Calculated properties

TiV2S4Se2 in P-3m1 by LDA (VWN) (remark: another spin order may be lower) => total spin moment 1.31 μB/formula unit